Calculated properties

| Formula | Symmetry | System | Functional | Result |
|---|---|---|---|---|
| ordered Sb₂Se₂.₂₅S₀.₇₅ | P1̄ | (001) face, terminated by 2 Se, with 2 Sb and Se beneath, from the bulk band edges | r²SCAN+rVV10 | surface ionisation energy 5.37 eV |
| K3Ho(PO4)2 | P21/m | - | DFT (r2SCAN) | mean Bader charge on potassium atoms 0.86 e; mean Bader charge on holmium atoms 2.31 e; mean Bader charge on phosphorus atoms 3.86 e; mean Bader charge on oxygen atoms -1.58 e |